Crystal & Space group & System & Method & Remark & Result \\
\hline
Ti10TaNb & C2/m & +3.6% biaxial strain in the (001) plane & GGA-PBEsol & - & electronic DOS in a window of about ±0.4 eV centered on the Fermi energy 1.654 states/eV per atom; strain energy 6.543 meV/atom; direction-averaged in-plane stress σ_ip (positive for tension) 1.762 GPa \\
Ca₃Cl₂Fe₂O₅ & I4/mmm & - & r²SCAN & - & electronic DOS in a window of about ±0.4 eV centered on the Fermi energy 0.193 states/eV per atom; spin polarisation near the Fermi level -57.50 %; largest local spin magnetic moment μ_spin 3.964 μB \\
Sc4CuTe & P21/m & - & HSE & - & electronic DOS in a window of about ±0.4 eV centered on the Fermi energy 0.677 states/eV per atom \\
AlNb₃V₈ & P3m1 & - & GGA-PBEsol & - & electronic DOS in a window of about ±0.4 eV centered on the Fermi energy 1.123 states/eV per atom \\
PdSb₂U & P4/nmm & - & GGA-PBEsol & - & electronic DOS in a window of about ±0.4 eV centered on the Fermi energy 1.771 states/eV per atom; largest local spin magnetic moment μ_spin 1.773 μB \\
B3N2Sb & P-4m2 & - & vdW-DF3-opt1 & - & electronic DOS in a window of about ±0.4 eV centered on the Fermi energy 0.192 states/eV per atom \\
Hf₄RhZn & P4/mmm & niobium-on-hafnium substitution (13-fold site), 1/16 substitution & HSE & - & electronic DOS in a window of about ±0.4 eV centered on the Fermi energy 0.479 states/eV per atom \\
W2NbCN2 & Imm2 & - & GGA-PBEsol & - & electronic DOS in a window of about ±0.4 eV centered on the Fermi energy 0.348 states/eV per atom; Voigt–Reuss–Hill shear modulus 150.3 GPa; VRH-averaged elastic modulus E 391.0 GPa; Voigt-Reuss-Hill Poisson ratio ν_VRH 0.300; polycrystalline longitudinal elastic wave velocity v_l 6.464 km s⁻¹; shear sound speed (polycrystalline) 3.454 km s⁻¹ \\
Fe₇Ir & I4/mmm & - & r²SCAN+SOC & - & electronic DOS in a window of about ±0.4 eV centered on the Fermi energy 0.661 states/eV per atom; largest local spin magnetic moment μ_spin 2.868 μB; largest absolute orbital contribution to an atom's magnetic moment 0.066 μB \\
Fe₂IrRh₆Ti₃ & C2/m & - & HSE & doubtful: the cell isn't fully relaxed & electronic DOS in a window of about ±0.4 eV centered on the Fermi energy 0.353 states/eV per atom; spin polarisation near the Fermi level -9.83 %; largest local spin magnetic moment μ_spin 3.682 μB \\
AlFeHfPt & F4̄3m & - & r²SCAN & - & electronic DOS in a window of about ±0.4 eV centered on the Fermi energy 0.534 states/eV per atom; spin polarisation near the Fermi level 9.81 %; largest local spin magnetic moment μ_spin 1.381 μB \\
CaZrIr2 & P4/mmm & neutral Ca-on-Zr antisite, 32-atom cell & HISS & - & electronic DOS in a window of about ±0.4 eV centered on the Fermi energy 0.280 states/eV per atom \\
AlB2-type B₂Cr & - & phosphorus-on-boron substitution, doped with 12.5% phosphorus & optB88-vdW & - & electronic DOS in a window of about ±0.4 eV centered on the Fermi energy 0.609 states/eV per atom; spin polarisation near the Fermi level 38.61 %; cell spin magnetic moment 7.853 μB; largest local spin magnetic moment μ_spin 1.981 μB \\
Ba2AlTe4 & P21/m & - & HSE & doubtful & electronic DOS in a window of about ±0.4 eV centered on the Fermi energy 0.016 states/eV per atom \\
NbS₂Se₂Sn & C2/m & - & HSE & - & electronic DOS in a window of about ±0.4 eV centered on the Fermi energy 0.261 states/eV per atom \\
Mo₃Ti & Fm3̄m & - & revTPSS & - & electronic DOS in a window of about ±0.4 eV centered on the Fermi energy 0.827 states/eV per atom \\
CN₅Nb₅W & Cm & neutral nitrogen vacancy defect (site 4 of 5), 36-atom simulation cell & TASK & - & electronic DOS in a window of about ±0.4 eV centered on the Fermi energy 0.230 states/eV per atom \\
O₁₂TaY₆ & R3̄ & - & GGA-PBEsol & - & electronic DOS in a window of about ±0.4 eV centered on the Fermi energy 0.553 states/eV per atom; Voigt–Reuss–Hill shear modulus 65.69 GPa; VRH-averaged elastic modulus E 173.5 GPa; elastic stiffness c11 256.1 GPa; elastic stiffness c12 131.3 GPa; elastic stiffness c13 99.62 GPa \\
δ-AuSn & P6₃/mmc & yttrium-on-tin substitution, doped with 25% yttrium & GGA-PBEsol & - & electronic DOS in a window of about ±0.4 eV centered on the Fermi energy 0.431 states/eV per atom \\
Al₃BaMn & Pm3̄m & neutral aluminum vacancy defect, 40-atom simulation cell & GGA-PBEsol & - & electronic DOS in a window of about ±0.4 eV centered on the Fermi energy 0.489 states/eV per atom; spin polarisation near the Fermi level -18.23 % \\
AlBIn₂Sb₄ & P1 & neutral indium-on-aluminum antisite, 32-atom simulation cell & GGA-PBEsol & - & electronic DOS in a window of about ±0.4 eV centered on the Fermi energy 0.108 states/eV per atom \\
CSeTiZr & P6̄m2 & neutral zirconium self-interstitial, 32-atom simulation cell & OFR2 & - & electronic DOS in a window of about ±0.4 eV centered on the Fermi energy 0.422 states/eV per atom \\
BaSrZrTaO6 & P4/nmm & +0.75% shear strain between [001] and [110] & GGA-PBEsol & - & electronic DOS in a window of about ±0.4 eV centered on the Fermi energy 0.189 states/eV per atom; strain energy 0.163 meV/atom; shear stress τ 0.496 GPa \\
TaWMoSe6 & Cm & neutral Se vacancy (site 4 of 6), 27-atom cell & r²SCAN+rVV10 & - & electronic DOS in a window of about ±0.4 eV centered on the Fermi energy 0.368 states/eV per atom \\
Fe₃Pd₂ & P4/mmm & platinum-on-palladium substitution (site 2 of 2), doped with 12.5% platinum & GGA-PBEsol & - & electronic DOS in a window of about ±0.4 eV centered on the Fermi energy 0.861 states/eV per atom; spin polarisation near the Fermi level -39.38 %; cell spin magnetic moment 36.36 μB; largest local spin magnetic moment μ_spin 3.007 μB \\
AlCa₂Rh₃ & R3̄m & - & SOGGA & - & electronic DOS in a window of about ±0.4 eV centered on the Fermi energy 0.701 states/eV per atom \\
Ni9AuBi2 & P4/mmm & - & GGA-PBEsol & - & electronic DOS in a window of about ±0.4 eV centered on the Fermi energy 1.210 states/eV per atom; spin polarisation near the Fermi level -13.81 %; largest local spin magnetic moment μ_spin 0.341 μB \\
Cd₃La & P6₃/mmc & - & GGA-PBEsol & - & electronic DOS in a window of about ±0.4 eV centered on the Fermi energy 0.714 states/eV per atom \\
Bi₂P₂ScTi₃ & P3̄m1 & ordered P3m1 structure with 2% unlike-atom pairs & DFT-LDA & doubtful: a label or description may not fit the structure that was computed & electronic DOS in a window of about ±0.4 eV centered on the Fermi energy 0.605 states/eV per atom \\
N₆ScY₂Zr₃ & C2/m & neutral zirconium-on-yttrium antisite, 36-atom simulation cell & r²SCAN+D3(BJ) & - & electronic DOS in a window of about ±0.4 eV centered on the Fermi energy 0.228 states/eV per atom \\
Co₉Ir & P6̄m2 & palladium-on-cobalt substitution (site 1 of 5), doped with 11.1% palladium & HISS & doubtful: the run may have ended in a false, metastable or unconverged electronic or spin state & electronic DOS in a window of about ±0.4 eV centered on the Fermi energy 0.202 states/eV per atom; spin polarisation near the Fermi level 8.56 %; cell spin magnetic moment 18.08 μB; largest local spin magnetic moment μ_spin 2.392 μB \\
CaIrS₆Sr₂ & P2₁/c & - & DFT-LDA & - & electronic DOS in a window of about ±0.4 eV centered on the Fermi energy 0.654 states/eV per atom \\